Simulation summary

compound & space group & functional & result \\
\hline
AgBiSTe & R3m & DFT (r2SCAN) & cell volume V (hexagonal axes) 309.0 Å³; number of atoms in the cell 12; volume per atom 25.75 Å³ \\
TlZnRhSe$_3$ & R3m & DFT (r2SCAN) & cell volume V (hexagonal axes) 414.0 Å³; number of formula units Z 3; volume per atom 23.00 Å³ \\
Hf2MoPt & P4/mmm & MACE-MPA-0 (machine-learned potential) & cell volume V (4 atoms) 72.95 Å³ \\
NaLiNb$_2$O$_6$ & R3 & DFT (r2SCAN) & cell volume V (hexagonal axes) 359.0 Å³; number of formula units Z 3 \\
Zr$_9$Pd$_{11}$ & I4/m & DFT-PBEsol & cell volume V 716.8 Å³; number of formula units Z 2; volume per atom 17.92 Å³ \\
Cd$_2$NbSbO$_7$ & P4$_1$22 & DFT (r2SCAN) & cell volume V 555.7 Å³; number of atoms in the cell 44 \\
Cd$_3$STe$_2$ & P3m1 & Stillinger-Weber (force field) & cell volume V (6 atoms) 184.3 Å³ \\
Ti$_8$Al$_2$C$_3$N$_3$ & P3m1 & DFT-PBE & cell volume V (Z = 1) 188.0 Å³ \\
TaNbCN & P-6m2 & DFT-PBEsol & cell volume V 87.66 Å³; number of formula units Z 2; volume per atom 10.96 Å³ \\
Mg$_5$Ag$_4$Ge & P4/mmm & DFT (r2SCAN) & cell volume V (Z = 1) 182.0 Å³; volume per atom 18.20 Å³ \\
ScRh4In3 & C2/m & hybrid DFT (HSE06) & cell volume V 260.8 Å³; number of atoms in the cell 16; volume per atom 16.30 Å³ \\
GaInAsSb & R3m & PET-OMAD-S (machine-learned potential) & cell volume V (hexagonal axes) 343.0 Å³; number of atoms in the cell 12 \\